DFT results

According to r2SCAN+D3(BJ), NaCl-type GaTe has a volume of the unit cell of 195.3 Å³, a number of formula units Z of 4 and a volume per atom of 24.41 Å³.
At the r²SCAN level, AlBAs2 (R3m) shows a volume of the unit cell (hexagonal axes) of 437.1 Å³, a number of atoms in the cell of 24 and a volume per atom of 18.21 Å³.